DFT results

With r2SCAN+U, we obtain for LaMoO4 (P4/nbm) an O 2p electron count per atom (filled states) of 4.8 and an occupied O 2p band center relative to the valence band maximum of -4.34 eV.
Calculations on C6H4INS2 (P212121) with r2SCAN+rVV10 yield a S 3p electron count per atom (filled states) of 3.3, an occupied S 3p band center relative to the valence band maximum of -5.03 eV, an I 5p electron count per atom (filled states) of 5.5 and an occupied I 5p band center relative to the valence band maximum of -0.56 eV.
Calculations on monoclinic Pd<sub>3</sub>Mn<sub>2</sub>Ge (C2/m, no. 12) with r2SCAN yield a Ge 4p electron count per atom (filled states) of 3.1 and an occupied Ge 4p band center relative to the Fermi level of -4.04 eV.
Calculations on InMnAgCl6 (No. 102) with r2SCAN+U yield an Ag 4d electron count per atom (filled states) of 9.9, an occupied Ag 4d band center relative to the valence band maximum of -1.56 eV, a Mn 3d electron count per atom (filled states) of 5.2, an occupied Mn 3d band center relative to the valence band maximum of -3.34 eV, an In 5s electron count per atom (filled states) of 0.8 and an occupied In 5s band center relative to the valence band maximum of -7.28 eV.
With r2SCAN, we obtain for orthorhombic AlPd<sub>3</sub>La<sub>3</sub> (Cmcm, no. 63) a La 5d electron count per atom (filled states) of 2.1, an occupied La 5d band center relative to the Fermi level of -1.98 eV, a La 4f electron count per atom (filled states) of 0.2, an occupied La 4f band center relative to the Fermi level of -2.00 eV, a Pd 4d electron count per atom (filled states) of 9.2 and an occupied Pd 4d band center relative to the Fermi level of -3.41 eV.
Calculations on Y6GeP2S3 (C2/m) with r2SCAN yield an Y 4d electron count per atom (filled states) of 2.0, a Ge 4s electron count per atom (filled states) of 1.3, an occupied Ge 4s band center relative to the Fermi level of -8.41 eV, a Ge 4p electron count per atom (filled states) of 3.2, an occupied Ge 4p band center relative to the Fermi level of -1.88 eV and a P 3p electron count per atom (filled states) of 4.0.
Calculations on LaRu2C2 (Fddd) with r2SCAN yield a C 2p electron count per atom (filled states) of 3.1 and an occupied C 2p band center relative to the Fermi level of -5.08 eV.
Calculations on rhombohedral Au<sub>3</sub>Rb<sub>8</sub>Br<sub>4</sub>Cl (R-3m, no. 166) with r2SCAN+rVV10 yield a Rb 4p electron count per atom (filled states) of 6.0, an occupied Rb 4p band center relative to the valence band maximum of -9.71 eV, an Au 5d electron count per atom (filled states) of 10, an occupied Au 5d band center relative to the valence band maximum of -1.05 eV, a Br 4p electron count per atom (filled states) of 5.8 and an occupied Br 4p band center relative to the valence band maximum of -1.41 eV.